DFT results

With r2SCAN meta-GGA, we obtain for MgZn₄Se₂Te₃ [R3m, #160] (-2% uniaxial strain along [1-100]) a lowest optical phonon at the zone centre (negative if imaginary) of 27.86 cm⁻¹.

With DFT (PBEsol), we obtain for Mo2Ge [P4/nmm] (on the lattice of Ti2Ge) a lowest optical phonon at the zone centre (negative if imaginary) of 98.84 cm⁻¹.

With PET-OMat-S (machine-learned potential), we obtain for Sn₂GeSi [Pmm2, #25] a lowest optical phonon at the zone centre (negative if imaginary) of 57.48 cm⁻¹.

With PET-OMat-S (machine-learned potential), we obtain for CoPdGe₄ [R-3m, #166] (remark: doubtful: it relaxed to a cell whose proportions differ from the given one's by over 8%) a lowest optical phonon at the zone centre (negative if imaginary) of 64.60 cm⁻¹.

With DFT (PBEsol), we obtain for Hg₄MgS₄Se [R3m, #160] a lowest optical phonon at the zone centre (negative if imaginary) of 18.89 cm⁻¹.

Calculations on LaPtAs [P-6m2, #187] with vdW-DF2 yield a lowest optical phonon at the zone centre (negative if imaginary) of -42.24 cm⁻¹.

With PET-OMat-S (machine-learned potential), we obtain for Fe₅Ga [C2/m, #12] (+0.8% uniaxial strain along [010]) a lowest optical phonon at the zone centre (negative if imaginary) of 126.6 cm⁻¹.

Calculations on aluminum niobate [P2₁2₁2, #18] (+0.5% biaxial strain in the (100) plane) with DFT (PBEsol) yield a lowest optical phonon at the zone centre (negative if imaginary) of 131.5 cm⁻¹, a mean electronic relative permittivity of 5.525 and a long-wavelength refractive index (mean over directions) of 2.351.

With vdW-DF3-opt1, we obtain for CdCo₂P₂ [I4/mmm, #139] (+1.5% biaxial strain in the (100) plane) a lowest optical phonon at the zone centre (negative if imaginary) of 108.4 cm⁻¹.

Calculations on BaYIn2 [P4/mmm] with HSE06 hybrid DFT yield a lowest optical phonon at the zone centre (negative if imaginary) of 68.95 cm⁻¹.

With DFT (PBEsol), we obtain for Mn₂FeAs [F-43m, #216] a lowest optical phonon at the zone centre (negative if imaginary) of 220.1 cm⁻¹.

With SG4, we obtain for ZnLa₃O [Pm-3m, #221] (on the lattice of MgLa3O) a lowest optical phonon at the zone centre (negative if imaginary) of 64.57 cm⁻¹.

Calculations on UWN₄ [P4/mmm, #123] with HSE12 yield a lowest optical phonon at the zone centre (negative if imaginary) of -585.5 cm⁻¹.

Calculations on Al₄P₂AsSb [P3m1, #156] with optPBE-vdW yield a lowest optical phonon at the zone centre (negative if imaginary) of 49.73 cm⁻¹.

With PET-OMat-S (machine-learned potential), we obtain for CoPdNi₄ [Cmmm, #65] a lowest optical phonon at the zone centre (negative if imaginary) of 146.3 cm⁻¹.

Calculations on Ag3BiTe4 [C2/m] with PET-OMAD-S (machine-learned potential) yield a lowest optical phonon at the zone centre (negative if imaginary) of 19.03 cm⁻¹.

With vdW-DF3-opt2, we obtain for Sr₆ZrO₈ [Fm-3m, #225] a lowest optical phonon at the zone centre (negative if imaginary) of 69.65 cm⁻¹.

With DFT (PBEsol), we obtain for Sc3RuAl3Sn2 [P-62m] a lowest optical phonon at the zone centre (negative if imaginary) of 115.5 cm⁻¹.

Calculations on mercuric oxide [R3m, #160] with r2SCAN meta-GGA yield a lowest optical phonon at the zone centre (negative if imaginary) of 26.11 cm⁻¹.

With DFT (PBEsol), we obtain for In3GaAl2P6 [P3m1] a lowest optical phonon at the zone centre (negative if imaginary) of 37.97 cm⁻¹.

With SG4, we obtain for Ca₂AlTaO₆ [Fm-3m, #225] a lowest optical phonon at the zone centre (negative if imaginary) of -190.4 cm⁻¹, a mean electronic relative permittivity of 4.426, a long-wavelength refractive index (mean over directions) of 2.104 and a birefringence (extraordinary less ordinary index) of 0.000.

Calculations on TiPdPtGa [F-43m, #216] with HSE12s yield a lowest optical phonon at the zone centre (negative if imaginary) of 44.47 cm⁻¹.

With DFT (PBEsol), we obtain for Li₂GeSe₃ [Imm2, #44] (+2% biaxial strain in the (001) plane, other dimensions held) a lowest optical phonon at the zone centre (negative if imaginary) of 45.92 cm⁻¹.

Calculations on K₄Se₃S [P3m1, #156] with PBE0 yield a lowest optical phonon at the zone centre (negative if imaginary) of 41.50 cm⁻¹.